Simulation summary

Task: estimate the GGA-PBEsol result for InBAsSb (Pmm2).
Answer: volume of the conventional unit cell 89.69 Å³, number of atoms in the cell 4 and volume per atom 22.42 Å³